r²SCAN+rVV10 predicts that Cd4TeSeS2 (I-4) has a calculated bandgap of 1.17 eV.
PBEsol predicts that rutile tin dioxide (remark: doubtful: two programs disagree under PBEsol) has a calculated bandgap of 1.00 eV. In experiments on SnO2 (P42/mnm), the band gap is 3.5 eV (rutile).